Calculated properties

According to r2SCAN, Ga2Au4Zr (R-3m) has a cell volume (hexagonal axes) of 387.7 Å³, a number of atoms in the cell of 21 and a volume per atom of 18.46 Å³.